First-principles data

compound  space group  functional  remark  result  expt.
Ta3SnS6  No. 193  r2SCAN  -  highest phonon frequency 379 cm-1; mean phonon frequency 233 cm-1; Debye temperature of the mean phonon frequency 448 K; widest phonon gap 111 cm-1; zero point energy 43.4 meV/atom; isochoric specific heat at 298 K 0.258 J/(g K)  -
Nb4SiSe8  No. 160  r2SCAN  -  highest phonon frequency 366 cm-1; highest longitudinal phonon frequency at gamma 366 cm-1; mean phonon frequency 184 cm-1; Debye temperature of the mean phonon frequency 352 K; widest phonon gap 23 cm-1; zero point energy 34.1 meV/atom  -
La3ZnO6  Cmc21  r2SCAN  has imaginary modes; may be too low, without LO-TO splitting  highest phonon frequency 551 cm-1  -
TaCa4N4  No. 2  r2SCAN  may be too low, without LO-TO splitting  highest phonon frequency 796 cm-1  -
alpha-TiNBr  Pmmn  r2SCAN+rVV10  -  highest phonon frequency 811 cm-1; highest longitudinal phonon frequency at gamma 736 cm-1; mean phonon frequency 311 cm-1; Debye temperature of the mean phonon frequency 597 K; widest phonon gap 0 cm-1; zero point energy 57.8 meV/atom  -
C2HK5N4  No. 130  r2SCAN+rVV10  -  highest phonon frequency 2077 cm-1; highest longitudinal phonon frequency at gamma 2077 cm-1; mean phonon frequency 413 cm-1; Debye temperature of the mean phonon frequency 792 K; widest phonon gap 723 cm-1; zero point energy 76.8 meV/atom  -
NaCa2Al2(PO4)2(OH)F4·2H2O  No. 11  r2SCAN  -  highest phonon frequency 3490 cm-1; highest longitudinal phonon frequency at gamma 3490 cm-1; mean phonon frequency 673 cm-1; Debye temperature of the mean phonon frequency 1290 K; widest phonon gap 1187 cm-1; zero point energy 125.1 meV/atom  -
K2Sb4S7  No. 15  r2SCAN+rVV10  -  highest phonon frequency 354 cm-1; highest longitudinal phonon frequency at gamma 352 cm-1; mean phonon frequency 166 cm-1; Debye temperature of the mean phonon frequency 318 K; widest phonon gap 10 cm-1; zero point energy 30.8 meV/atom  -
SrAl2Si2  P-3m1  r2SCAN  may be too low, without LO-TO splitting  highest phonon frequency 388 cm-1  -
Rb2S5  No. 19  r2SCAN+rVV10  -  highest phonon frequency 505 cm-1; mean phonon frequency 176 cm-1; Debye temperature of the mean phonon frequency 338 K; widest phonon gap 103 cm-1; zero point energy 32.8 meV/atom; isochoric specific heat at 298 K 0.482 J/(g K)  -
triclinic WO3  -  r2SCAN  -  highest phonon frequency 1075 cm-1; mean phonon frequency 405 cm-1; Debye temperature of the mean phonon frequency 776 K; widest phonon gap 115 cm-1; zero point energy 75.3 meV/atom; isochoric specific heat at 298 K 0.312 J/(g K)  WO3 (phase not stated): Debye temperature 380 K (1 to 55 K, calorimetric, heat capacity)
C4H5FO2  No. 14  r2SCAN+rVV10  -  highest phonon frequency 3400 cm-1; mean phonon frequency 1084 cm-1; Debye temperature of the mean phonon frequency 2079 K; widest phonon gap 1276 cm-1; zero point energy 201.6 meV/atom; isochoric specific heat at 298 K 1.19 J/(g K)  -